Within r2SCAN+rVV10, AgPdSbSe3 [P212121] is found to have a b-axis electron effective mass of 0.38 m₀, an electron effective mass along a of 0.62 m₀ and an electron m* (∥ c) of 0.64 m₀.

Hf3NbFe8 [R3m] was studied in DFT (r2SCAN), where its average Bader volume of Hf equals 14.1 Å^3, its average Bader volume of Nb equals 15.9 Å^3 and its average Bader volume of Fe equals 14.1 Å^3.

Within r2SCAN+rVV10, C10H14CuIS2 [C2/m] is found to have a formation energy relative to the convex hull of 94 meV atom⁻¹, an E_coh per atom of 4.43 eV per atom, a crystal density of 2.05 g/cc and a formation energy with SOC of -0.089 eV per atom.

AgLa2LiO2S2 [P-4m2] was studied in DFT (r2SCAN), where its average Bader volume of Li equals 3.5 Å^3, its average Bader volume of Ag equals 21.0 Å^3, its average Bader volume of La equals 19.6 Å^3, its average Bader volume of O equals 13.1 Å^3 and its average Bader volume of S equals 28.1 Å^3.

CoSiB2O6 [R-3] (T/K = 300) was studied in r2SCAN+U, where its ω at 50% κph accumulation equals 126 cm-1 and its ω at 90% κph accumulation equals 324 cm-1.

Within r2SCAN + SOC, electron transport in anticotunnite dilithium oxide is found to have a Seebeck coefficient S at T = 600 K and doping concentration 1e+18 cm⁻³ of -556 uV/K, a Seebeck coefficient S at T = 600 K and doping concentration 1e+19 cm⁻³ of -360 uV/K, a Seebeck coefficient S at T = 600 K and doping concentration 1e+20 cm⁻³ of -174 uV/K and a Seebeck coefficient S at T = 600 K and doping concentration 1e+21 cm⁻³ of -51 uV/K.

Al3MgBa2Ge4 [P-4m2] was studied in DFT (r2SCAN), where its DOS(EF) equals 0.27 per eV per atom.

Within r2SCAN+rVV10, CsTlGeOSe2 [C2/m] is found to have a formation energy relative to the convex hull of 27 meV atom⁻¹, an E_coh per atom of 3.66 eV per atom, a crystal density of 5.47 g/cc and a formation energy with SOC of -1.070 eV per atom.